{"formula": "NiRh₄ intermetallic", "sg": "I4/m, #87", "xc": "r2SCAN", "cell volume (10 atoms) [Å³]": 132.0}